Compound  Space group  System  Functional  Result
triclinic Al23B50  P-1  -  r2SCAN  average Bader charge of Al 2.35 e; average Bader charge of B -1.08 e
Ca3SeF3  R-3  -  HSE06  optical permittivity ε_opt 4.24; refractive index 2.06; double refraction 0.129; sub-gap reflectivity R 0.120; electronic polarisability 16.6 Å³ per formula unit
ZrCo4Sn  F-43m  -  r2SCAN+SOC  orbital magnetic moment of zirconium with spins along the a axis -0.015 Bohr magnetons; orbital magnetic moment of cobalt with spins along the a axis 0.083 Bohr magnetons; orbital magnetic moment of tin with spins along the a axis -0.002 Bohr magnetons
C8H24N2O4S  P42/nmc  -  HSE06  computed band gap 5.86 eV
tetragonal LaAg2BiO2Se2  P4mm  -  r2SCAN shifted to the HSE06 gap  computed absorption onset relative to the band gap 0.17 eV; direct absorption edge (α = 10 μm⁻¹) 2.61 eV; direct contribution to the absorption coefficient at 589 nm 3.9 per μm; limiting efficiency of a 0.5-micrometre-thick solar cell based on the direct absorption spectrum 26.7 %
orthorhombic LaPtAg  Pnma  -  r2SCAN  C11 131 GPa; C12 80.9 GPa; C13 60.7 GPa; C22 127 GPa; C23 80.9 GPa; C33 137 GPa
P4/nmm LaSF(001) on I-42d MgGeAs2(100)  -  -  r2SCAN+rVV10  interface separation energy 0.87 J m⁻²; smallest cross-interface atomic separation 2.43 Å; potential step due to the interface dipole 0.17 eV
hexagonal K2ZrSi3O9  P63/m  n-type carriers  HSE06+SOC  maximum power factor divided by relaxation time at 600 K 13 ×10¹⁰ W/(m K² s); maximum power factor divided by relaxation time at 900 K 21 ×10¹⁰ W/(m K² s)
orthorhombic SrYPd2Al4  Amm2  -  r2SCAN  real part of the dielectric function at 633 nm -0.92; imaginary part of the dielectric function at 633 nm 15
A15 Nb3In  -  titanium replacing niobium (Ti_Nb), 1/24 substitution  r2SCAN  energy of substitution -0.28 eV
monoclinic NaGdAs2O7  C2  -  r2SCAN  electron DOS mass m_de 0.35 mₑ; effective density of states in the conduction band at room temperature 5.1e+18 per cm³; energy separation to the next conduction band of the same spin 0.88 eV; E_CBM(opposite spin) − E_CBM 0.05 eV; hole effective mass m_h* 5.4 mₑ; density of states effective mass of holes 4.0 mₑ
monoclinic Na2AgNpO6  C2/m  -  r2SCAN shifted to the HSE06 gap  computed absorption onset relative to the band gap 0.38 eV; direct absorption edge (α = 10 μm⁻¹) 2.28 eV; direct contribution to the absorption coefficient at 589 nm 0.051 per μm; limiting efficiency of a 0.5-micrometre-thick solar cell based on the direct absorption spectrum 15.2 %
orthorhombic Li2PbPH  Cmcm  -  LDA  density of electronic states g(E) within roughly 0.2 eV on either side of the Fermi level 0.104 states/eV per atom
Rb8Au5Br  I-4  -  r2SCAN  bulk resistivity times mean free path along the axis where the product is largest 119 ×10⁻¹⁶ Ω m²
triclinic Dy2Te4SO14  P-1  -  r2SCAN  C45 -1.2 GPa; C46 2.4 GPa; C56 -0.2 GPa
tetragonal Cs2IrBr4Cl2  I4/mmm  -  r2SCAN+rVV10  ΔE_f -1.29 eV/atom
trigonal CaPbGeBr6  P-31c  -  r2SCAN+rVV10  distance between the nearest germanium and bromine atoms 2.79 Å; distance between the nearest calcium and bromine atoms 2.88 Å; distance between the nearest lead and bromine atoms 3.02 Å
hexagonal CuSb  P63/mmc  -  r2SCAN  density of states at the Fermi level 0.44 per eV per atom
hexagonal LiAgC2  P-6m2  under biaxial strain of +1.5% in the (0001) plane  r2SCAN  directionally averaged hole effective mass (harmonic mean) 1.335 mₑ; energy relative to the unstrained structure 1.070 meV atom⁻¹; average in-plane stress (σ_xx + σ_yy)/2 (tensile > 0) 0.820 GPa
orthorhombic BaCaO2  Pnma  -  r2SCAN  frequency of the strongest IR mode 350 cm^-1; I_IR of the strongest band 463 km/mol; combined IR intensity of all vibrational modes 2650 km/mol; maximum polar LO phonon wavenumber 506 cm^-1
monoclinic GeSbAsSe5  P21  -  r2SCAN+rVV10  atomic volume 26.8 Å³ per atom
trigonal TaW4Mo  P-3m1  -  MACE-MPA-0 (machine-learned potential)  ΔE_f -0.07 eV/atom
orthorhombic SrAg2In5  Immm  -  r2SCAN  bulk modulus B_0 52 GPa
orthorhombic Tm2NiSn6  Cmmm  (001) facet, outermost layer a half layer of Tm2Sn2, subsurface NiSn4  r2SCAN  γ_surf 1.10 J m⁻²